## BaSbO2Cl (Cmcm), self-trapped hole
r2SCAN results
trapping energy: 0.46 eV
level above valence band: 1.31 eV
distortion energy: 0.85 eV
hopping barrier: 0.05 eV

## Br₆CaLiY (P3̄1c, no. 163), small electron polaron
r2SCAN+rVV10 results
trapping energy: 0.31 eV
level below conduction band: 0.83 eV
distortion energy: 0.52 eV

## CuNb₁₃O₃₃ (C2/m, no. 12), small electron polaron
r2SCAN results
remark: By its imaginary polar vibration the perfect crystal would distort at 0 K, and these numbers are for the undistorted form; no self-trapped carrier was found
trapping energy: 0.00 eV

## GeS₄Si (I4̄, no. 82), hole trapped by its own lattice distortion
r2SCAN results
trapping energy: 0.08 eV
level above valence band: 0.69 eV
distortion energy: 0.61 eV

## GaAlSb2 (I-42d), self-trapped electron
r2SCAN+rVV10 results
remark: no self-trapped carrier was found
trapping energy: 0.00 eV

## KNa2YSi6O15 (Imma), self-trapped hole
r2SCAN results
trapping energy: 1.08 eV
level above valence band: 2.73 eV
distortion energy: 1.65 eV
hopping barrier: 0.48 eV

## β-Mo₂O₈RbSm, hole trapped by its own lattice distortion
r2SCAN results
trapping energy: 0.86 eV
level above valence band: 2.36 eV
distortion energy: 1.50 eV

## Au₂O₇Se₂ (Pba2, no. 32), hole trapped by its own lattice distortion
r2SCAN+rVV10 results
trapping energy: 0.26 eV
level above valence band: 0.57 eV
distortion energy: 0.31 eV
hopping barrier: 0.09 eV

## AlNaO₄Si (Pca2₁, no. 29), hole trapped by its own lattice distortion
r2SCAN results
trapping energy: 0.91 eV
level above valence band: 2.36 eV
distortion energy: 1.45 eV
hopping barrier: 0.39 eV

## Ba₄O₁₀Ti₃ (Fmm2, no. 42), small electron polaron
r2SCAN results
trapping energy: 0.37 eV